Computed values

crystal & symmetry & theory & result \\
\hline
CoFe2ReN4 & I-42m & r2SCAN & unit cell volume 185.1 Å³; number of formula units Z 2 \\
orthorhombic KClO$_{4}$ & - & PBE0 & cell volume V (24 atoms) 379.9 Å³; volume per atom 15.83 Å³ \\
tetragonal InAlMg$_{6}$Sr & P4mm & MACE-MPA-0 (machine-learned potential) & volume of the conventional unit cell (9 atoms) 226.1 Å³ \\
orthorhombic FeLiF$_{4}$ & Cmmm & PBEsol & cell volume V (Z = 2) 131.0 Å³ \\
orthorhombic Bi$_{2}$Li$_{4}$O$_{5}$ & Cmcm & r2SCAN & conventional cell volume (Z = 4) 561.9 Å³; volume per atom 12.77 Å³ \\
trigonal Zn$_{2}$SeTe & P3m1 & r2SCAN & unit cell volume (12 atoms) 307.5 Å³; volume per atom 25.63 Å³ \\
monoclinic CuPb$_{4}$K$_{7}$I$_{16}$ & Pm & HSEsol & cell volume 1298 Å³; number of atoms in the cell 28; volume per atom 46.34 Å³ \\
trigonal Ga$_{2}$Co$_{2}$Ge & P$\bar{3}$m1 & r2SCAN & unit cell volume 66.40 Å³; number of formula units Z 1 \\
triclinic Na$_{4}$SiO$_{4}$ & P$\bar{1}$ & r2SCANh & conventional cell volume 225.5 Å³; number of atoms in the cell 18; volume per atom 12.53 Å³ \\
Cu3Zn & P-6m2 & r2SCAN & unit cell volume 47.80 Å³; number of formula units Z 1 \\
trigonal Ru$_{3}$Mn$_{8}$W & P3m1 & r2SCAN & volume of the unit cell (Z = 1) 153.8 Å³; volume per atom 12.82 Å³ \\
trigonal Hf$_{2}$CN$_{4}$ & P$\bar{3}$m1 & r2SCAN & cell volume V 86.02 Å³; number of formula units Z 1 \\
monoclinic SrCF & C2/m & HSE06 & unit cell volume 214.3 Å³; number of formula units Z 4 \\
NbNiSi & Imm2 & SevenNet-0 (machine-learned potential) & unit cell volume 165.0 Å³; number of formula units Z 4 \\
tetragonal NbTa & P4/nmm & PBE & unit cell volume 145.5 Å³; number of formula units Z 4 \\
cubic BiHf & P2$_{1}$3 & PET-OMAD-S (machine-learned potential) & unit cell volume 186.8 Å³; number of atoms in the cell 8; volume per atom 23.35 Å³ \\
Pb7Bi4Se13 & C2/m & PBE & cell volume 1462 Å³; number of atoms in the cell 48 \\
tetragonal Ni$_{3}$Pt$_{4}$Ir & I4/mmm & PBEsol & conventional cell volume 212.0 Å³; number of atoms in the cell 16; volume per atom 13.25 Å³ \\
cubic Ru$_{6}$Ba$_{4}$O$_{19}$ & I23 & SCAN & unit cell volume 831.1 Å³; number of atoms in the cell 58 \\
chalcopyrite AlAgSe$_{2}$ & - & HSEsol & unit cell volume (16 atoms) 383.5 Å³ \\
Cd2SSe & R-3m & LDA & cell volume V (hexagonal axes, 12 atoms) 248.2 Å³ \\
trigonal Cd$_{3}$Se$_{2}$Te & P$\bar{3}$m1 & PET-OMat-S (machine-learned potential) & unit cell volume 152.3 Å³; number of formula units Z 1 \\
Ti5Re8Cu & P4/mmm & r2SCAN & volume of the unit cell (Z = 1) 208.2 Å³ \\
hexagonal Sn$_{2}$Rh$_{3}$Ca & P6/mmm & PBEsol & cell volume V 116.3 Å³; number of atoms in the cell 6 \\